{"formula": "AuK5O2I2", "sg": "Pbam, no. 55", "xc": "r²SCAN", "unit cell volume [Å³]": 558.4, "number of atoms in the cell": 20, "volume per atom [Å³]": 27.92}